| compound | symmetry | theory | energy spacing of the two uppermost valence bands [eV] |
|---|---|---|---|
| CsAgBaBr4 | P21/m | r2SCAN+rVV10 | 0.00 |
| RbScGeSe3 | P21/m | r2SCAN+rVV10 | 0.51 |
| α-hafnium oxide phosphate | - | r2SCAN | 0.00 |
| AuKSe$_{2}$Zn | Cmme | r2SCAN+rVV10 | 0.80 |
| Al$_{2}$As$_{2}$O$_{7}$Rb$_{2}$ | P-3m1 | r2SCAN | 0.00 |
| InO$_{13}$Pb$_{4}$Sb$_{3}$ | R3m | r2SCAN | 0.00 |
| titanium niobium oxide (TiNb$_{2}$O$_{7}$) | Cm | r2SCAN | 0.21 |
| CsHgScCl6 | P312, No. 149 | r2SCAN+rVV10 | 0.00 |
| AlNaRb$_{2}$Sb$_{2}$ | Ibam | r2SCAN+rVV10 | 0.06 |
| Ba$_{2}$IP$_{7}$ | P2$_{1}$/m | r2SCAN+rVV10 | 0.04 |
| AcCIN$_{2}$ | P2$_{1}$/m | r2SCAN | 0.21 |
| AsScTe | Pnma | r2SCAN | 0.00 |